DFT results

Zn₃BeN₂O (P4/mmm) was studied in r2SCAN, where its formation energy per atom equals -0.51 eV per atom.